With r²SCAN+U, we obtain for double perovskite La2NiTiO6 a TN of 15 K, a TMF of 23 K, a TCW of -21 K, a spin wave (SW) bandwidth WSW of 6.2 meV and a maximum spin wave speed c_max of 4.0 km/s.

Calculations on caesium beryllium phosphate (CsBePO4) (Pnma) with r2SCAN meta-GGA yield an electric field gradient Vzz at Cs of 3.08 ×10²¹ V/m², an EFG asymmetry parameter η at the Cs site of 0.68, a modulus of the cesium nuclear quadrupole coupling e²Qq/h of 0.255 MHz, a max. NQR freq. (Cs) of 0.052 MHz, an electric field gradient Vzz at Be of -0.094 ×10²¹ V/m² and an EFG asymmetry parameter η at the Be site of 0.38.

Calculations on RbSrYCl6 (P-31c) with HSE06 hybrid DFT yield a calculated electronic band gap of 6.84 eV.

Calculations on MgScGaO4 (Imma) with r2SCAN meta-GGA yield a cv at 298 K of 0.637 J/(g K).

With r2SCAN meta-GGA, we obtain for ScCu2Ge2 (P4/nmm) a ρλ product along the least favorable axis of 46.8 ×10⁻¹⁶ Ω m².

Calculations on K2BiRuO6 (Fm-3m) with MACE-MPA-0 (machine-learned potential) yield a softest optical mode frequency at q = 0 (negative if unstable) of -55.28 cm^-1.

Calculations on Ni(PF6)2 (P-1) with HSE06 hybrid DFT yield a largest absolute integrated magnetization in any Ni atomic sphere of 1.78 μB.

With r2SCAN meta-GGA, we obtain for the 193Ir Mössbauer resonance in Hf6CoIr5 (P2/m) a mean IS (vs. metallic Ir) of 1.36 mm/s.

With r2SCAN meta-GGA, we obtain for VPd3 on a GaAs(001) substrate a specific interface energy γi of 0.37 J m-2.

Calculations on IrInGa2 (Cmcm) with r2SCAN meta-GGA yield an Ir 5d partial density of states at the Fermi level per eV per Ir atom of 0.31, an In 5s partial density of states at the Fermi level per eV per In atom of 0.067, an In 5p partial density of states at the Fermi level per eV per In atom of 0.13, a Ga 4s partial density of states at the Fermi level per eV per Ga atom of 0.032 and a Ga 4p partial density of states at the Fermi level per eV per Ga atom of 0.27.

Calculations on C16H12Cl3NO3 (P-1) with r²SCAN+rVV10 yield an atomic volume of 11.5 Å³ per atom.

Calculations on TlZrF5 (P21/c) with r2SCAN meta-GGA yield a K/G of 2.65, a longitudinal sound velocity of 3.48 km/s, a shear-wave speed cs of 1.74 km/s, a mean sound velocity vm of 1.95 km/s, a characteristic Debye temperature Θ of 236 K and a κ_min of 0.64 W/m·K.

Calculations on TaV(PO4)3 (R3c) with HSE06 hybrid DFT yield a largest absolute integrated magnetization in any V atomic sphere of 0.80 μB.

Calculations on Ta2NbRh (P42/mmc) with r2SCAN meta-GGA yield an ε2^inter(0.5 eV) of 83, an ε2^inter(0.75 eV) of 71, an ε2^inter(1 eV) of 53, an ε2^inter(1.25 eV) of 50, an ε2^inter(1.5 eV) of 47 and an ε2^inter(2 eV) of 39.

With r2SCAN meta-GGA, we obtain for CoNi2Pt8 (C2/m) a magnetic moment per atom of 0.61 μB per atom.

With r²SCAN with spin–orbit coupling, we obtain for mercury hydroxyfluoride (Hg(OH)F) (P212121) a thermopower S (undoped, a direction, 900 K) of -722 μV/K, a Seebeck coefficient Sb of the undoped material at 900 K of -616 μV/K and a Seebeck coefficient Sc of the undoped material at 900 K of -609 μV/K.